DFT results

At the r²SCAN level, LiBaSb [P63/mmc] shows a CV per unit volume at 298 K (r²SCAN, harmonic) of 1.21 MJ/(m³·K).